DFT (r2SCAN) predicts that a (103) slab of Fe₂Ni in #139 has a surface energy of 2.36 J/m².
r²SCAN+rVV10 predicts that a (331) slab of Cl₂InTl in #225 has a surface energy of 0.28 J/m².
r²SCAN+rVV10 predicts that a (110) slab of Al₂GeN₄Zn in #121 has a surface energy of 2.48 J/m².
r²SCAN+rVV10 gives a (100) slab of ordered K₀.₅Na₀.₅SbSeS in #1 (remark: may be polar) a surface energy of 0.26 J/m².
r²SCAN+rVV10 predicts that a (131) slab of Ba₃CF₇O₃Sc in #63 has a surface energy of 0.64 J/m².
DFT (PBEsol) gives a (010) slab of AgLa₂Si₂ in #12 (film thickness 8.9 Å) a surface energy of 1.31 J/m².
r²SCAN+U predicts that a (110) slab of MgO₇V₃ in #62 (terminated by O over V and 2 O) has a surface energy of 0.96 J/m².
DFT (r2SCAN) predicts that a (321) slab of AuRa in #221 has a surface energy of 0.42 J/m².